DFT results

DFT-r2SCAN predicts that Ca4LaMg5 [P4/mmm] has an average atomic basin volume of calcium from Bader analysis of 18.4 Å³, an average atomic basin volume of lanthanum from Bader analysis of 33.6 Å³ and an average atomic basin volume of magnesium from Bader analysis of 41.6 Å³.
DFT-r2SCAN predicts that YbIn<sub>2</sub>S<sub>4</sub> [Cccm] has an average atomic basin volume of ytterbium from Bader analysis of 17.2 Å³, an average atomic basin volume of indium from Bader analysis of 17.4 Å³ and an average atomic basin volume of sulfur from Bader analysis of 28.4 Å³.
DFT-r2SCAN predicts that AuP<sub>3</sub> [Pmmn] has an average atomic basin volume of gold from Bader analysis of 23.7 Å³ and an average atomic basin volume of phosphorus from Bader analysis of 18.0 Å³.
r²SCAN+rVV10 gives AuRhTe<sub>4</sub> [P2/m] an average atomic basin volume of gold from Bader analysis of 23.9 Å³, an average atomic basin volume of rhodium from Bader analysis of 17.9 Å³ and an average atomic basin volume of tellurium from Bader analysis of 29.0 Å³.
DFT-r2SCAN predicts that Co<sub>2</sub>Ni<sub>6</sub>Cu<sub>3</sub> [R-3m] has an average atomic basin volume of cobalt from Bader analysis of 10.4 Å³, an average atomic basin volume of nickel from Bader analysis of 10.9 Å³ and an average atomic basin volume of copper from Bader analysis of 10.7 Å³.
DFT-r2SCAN predicts that Ti3TlC [Pm-3m] has an average atomic basin volume of titanium from Bader analysis of 11.0 Å³, an average atomic basin volume of thallium from Bader analysis of 29.3 Å³ and an average atomic basin volume of carbon from Bader analysis of 14.2 Å³.
DFT-r2SCAN predicts that VCrP<sub>2</sub> [Pmc2<sub>1</sub>] has an average atomic basin volume of vanadium from Bader analysis of 9.7 Å³, an average atomic basin volume of chromium from Bader analysis of 9.9 Å³ and an average atomic basin volume of phosphorus from Bader analysis of 18.5 Å³.
r²SCAN+rVV10 predicts that C<sub>12</sub>H<sub>15</sub>NO<sub>4</sub> [P-1] has an average atomic basin volume of carbon from Bader analysis of 8.5 Å³, an average atomic basin volume of hydrogen from Bader analysis of 6.4 Å³, an average atomic basin volume of oxygen from Bader analysis of 15.3 Å³ and an average atomic basin volume of nitrogen from Bader analysis of 7.0 Å³.
DFT-r2SCAN gives CoCr<sub>4</sub>Te<sub>8</sub> [P-3m1] an average atomic basin volume of cobalt from Bader analysis of 12.2 Å³, an average atomic basin volume of chromium from Bader analysis of 12.2 Å³ and an average atomic basin volume of tellurium from Bader analysis of 33.3 Å³.
r²SCAN+U predicts that NiFe<sub>2</sub>(PO<sub>4</sub>)<sub>2</sub> [P2<sub>1</sub>] has an average atomic basin volume of nickel from Bader analysis of 9.4 Å³, an average atomic basin volume of iron from Bader analysis of 10.3 Å³, an average atomic basin volume of phosphorus from Bader analysis of 2.8 Å³ and an average atomic basin volume of oxygen from Bader analysis of 13.9 Å³.
r²SCAN+rVV10 predicts that Ba<sub>5</sub>Sb<sub>2</sub>AsO [Cmc2<sub>1</sub>] has an average atomic basin volume of barium from Bader analysis of 29.5 Å³, an average atomic basin volume of antimony from Bader analysis of 52.4 Å³, an average atomic basin volume of arsenic from Bader analysis of 44.3 Å³ and an average atomic basin volume of oxygen from Bader analysis of 18.1 Å³.
DFT-r2SCAN predicts that Cu<sub>2</sub>CdSiSeS<sub>3</sub> [Cm] has an average atomic basin volume of copper from Bader analysis of 14.2 Å³, an average atomic basin volume of cadmium from Bader analysis of 19.6 Å³, an average atomic basin volume of silicon from Bader analysis of 6.8 Å³, an average atomic basin volume of selenium from Bader analysis of 28.6 Å³ and an average atomic basin volume of sulfur from Bader analysis of 25.1 Å³.